Calculated properties

According to r2SCAN, Sr<sub>2</sub>Sn<sub>3</sub>O<sub>8</sub> (space group P6<sub>3</sub>mc) has a density of 5.43 g/cm³, an energy above competing phases of 126 meV/atom and a cohesive energy of 4.99 eV/atom.